Computed values

TlPbBi2NiNb3O13 in P1 (temperature: 300) was studied in Boltzmann equation in r2SCAN (remark: without scattering by spins), where its average κ_L at room temperature (BTE, r2SCAN) equals 1.56 W m-1 K-1, its minimum principal component of κ_ph(300 K) from the BTE at the r²SCAN level equals 1.49 W m-1 K-1 and its anisotropy factor κ_lat(max)/κ_lat(min) at room temperature from the BTE with the r2SCAN meta-GGA equals 1.08.
Within Boltzmann equation in r2SCAN, Na2AgAl3Se6 in C2/c (temperature: 300) is found to have an average κ_L at room temperature (BTE, r2SCAN) of 0.49 W m-1 K-1, a minimum principal component of κ_ph(300 K) from the BTE at the r²SCAN level of 0.33 W m-1 K-1, an anisotropy factor κ_lat(max)/κ_lat(min) at room temperature from the BTE with the r2SCAN meta-GGA of 1.80, a mean relative phonon linewidth at room temperature (r2SCAN) of 7.7 % and a wave-like tunneling fraction of the lattice thermal conductivity at room temperature calculated with r2SCAN of 50 %.
Within Boltzmann equation in r2SCAN+rVV10, ErOCl in #166 (temperature: 300) is found to have an average κ_L at room temperature (BTE, r2SCAN) of 13.55 W m-1 K-1, a minimum principal component of κ_ph(300 K) from the BTE at the r²SCAN level of 1.41 W m-1 K-1, a lattice thermal conductivity anisotropy κ_max/κ_min at room temperature (dispersion-corrected r2SCAN) of 13.9, a r2SCAN+vdW average phonon linewidth-to-frequency ratio at room temperature of 1.0 % and an off-diagonal share of the lattice thermal conductivity at room temperature from r2SCAN Boltzmann transport of 0.00 %.
Within Boltzmann equation in r2SCAN, magnesium aluminate spinel in #227 (temperature: 300) is found to have an average κ_L at room temperature (BTE, r2SCAN) of 35.82 W m-1 K-1, a minimum principal component of κ_ph(300 K) from the BTE at the r²SCAN level of 35.82 W m-1 K-1, an anisotropy factor κ_lat(max)/κ_lat(min) at room temperature from the BTE with the r2SCAN meta-GGA of 1.00, a mean fractional phonon linewidth at room temperature from r²SCAN Boltzmann transport calculations of 0.77 % and an off-diagonal share of the lattice thermal conductivity at room temperature from r2SCAN Boltzmann transport of 3.38 %. When it is measured, the thermal conductivity is 15.1 W/(m K) (spinel, ceramic).
Within Boltzmann equation in r2SCAN, CuAu-ordered GaAlN2 in P-4m2 (temperature: 300, grain: 20) is found to have an average κ_L at room temperature (BTE, r2SCAN) of 145.20 W m-1 K-1, a minimum principal component of κ_ph(300 K) from the BTE at the r²SCAN level of 118.61 W m-1 K-1, an anisotropy factor κ_lat(max)/κ_lat(min) at room temperature from the BTE with the r2SCAN meta-GGA of 1.34, a mean fractional phonon linewidth at room temperature from r²SCAN Boltzmann transport calculations of 0.33 %, an off-diagonal share of the lattice thermal conductivity at room temperature from r2SCAN Boltzmann transport of 0.04 % and a mean phonon thermal conductivity κ_ph at room temperature and 20 nm grain size calculated with the r2SCAN functional of 18.2 W m-1 K-1.
gallium monoxide in #84 (temperature: 300) was studied in Boltzmann equation in r2SCAN, where its average κ_L at room temperature (BTE, r2SCAN) equals 26.49 W m-1 K-1, its lattice thermal conductivity along the least conductive direction at room temperature (r2SCAN) equals 17.19 W m-1 K-1, its lattice thermal conductivity anisotropy κ_max/κ_min at room temperature (r2SCAN) equals 2.6, its mean relative phonon linewidth at room temperature (r2SCAN) equals 0.6 % and its off-diagonal share of the lattice thermal conductivity at room temperature from r2SCAN Boltzmann transport equals 0.37 %.
Ga2Te2Se in #9 (temperature: 300) was studied in Boltzmann equation in r2SCAN+rVV10, where its average κ_L at room temperature (BTE, r2SCAN) equals 3.21 W m-1 K-1, its minimum principal component of κ_ph(300 K) from the BTE at the r²SCAN level equals 2.86 W m-1 K-1, its anisotropy factor κ_lat(max)/κ_lat(min) at room temperature from the BTE with the r2SCAN meta-GGA equals 1.35, its mean fractional phonon linewidth at room temperature from r²SCAN Boltzmann transport calculations equals 1.32 % and its off-diagonal share of the lattice thermal conductivity at room temperature from r2SCAN Boltzmann transport equals 2.02 %.
Cs2RbAg2GaS4 in P21/c (temperature: 300) was studied in Boltzmann equation in r2SCAN+rVV10, where its average κ_L at room temperature (BTE, r2SCAN) equals 0.29 W m-1 K-1, its minimum principal component of κ_ph(300 K) from the BTE at the r²SCAN level equals 0.24 W m-1 K-1, its anisotropy factor κ_lat(max)/κ_lat(min) at room temperature from the BTE with the r2SCAN meta-GGA equals 1.31, its r2SCAN+vdW average phonon linewidth-to-frequency ratio at room temperature equals 6.3 % and its off-diagonal share of the phonon thermal conductivity at room temperature (r2SCAN including dispersion interactions) equals 55 %.
KHf2Pt2BiSb2 in #156 (temperature: 300) was studied in Boltzmann equation in r2SCAN, where its average κ_L at room temperature (BTE, r2SCAN) equals 2.42 W m-1 K-1, its lattice thermal conductivity along the least conductive direction at room temperature (r2SCAN) equals 0.59 W m-1 K-1, its lattice thermal conductivity anisotropy κ_max/κ_min at room temperature (r2SCAN) equals 5.7, its mean relative phonon linewidth at room temperature (r2SCAN) equals 1.2 % and its off-diagonal share of the lattice thermal conductivity at room temperature from r2SCAN Boltzmann transport equals 3.00 %.